Computed values

With r²SCAN, we obtain for orthorhombic Pd5 Sn1 in Cmme, No. 67 a G of 47.6 GPa, a Young's modulus (Y) of 131 GPa, a Poisson's coefficient ν of 0.37, a density of 11.5 g cm⁻³, a bulk modulus under hydrostatic loading of 173 GPa and an AU of 1.4.
With r²SCAN, we obtain for tetragonal Al1 Ca1 Ir2 Zr1 in I-4m2, No. 119 a G of 34.2 GPa, a Young's modulus (Y) of 94.1 GPa, a Poisson's coefficient ν of 0.38, a density of 8.92 g cm⁻³, a bulk modulus under hydrostatic loading of 125 GPa and an AU of 0.94.
With r2SCAN+rVV10, we obtain for rhombohedral ordered Hg0.125Cd0.875S2 in R-3, No. 148 a G of 25 GPa and a Young's modulus (Y) of 67 GPa.
Calculations on Rb2AgRhCl6 in Fm-3m with r2SCAN+rVV10 yield a G of 17.1 GPa, a Young's modulus (Y) of 45.0 GPa, a Poisson's coefficient ν of 0.32, a density of 3.99 g cm⁻³, a bulk modulus under hydrostatic loading of 40.8 GPa and an AU of 0.29.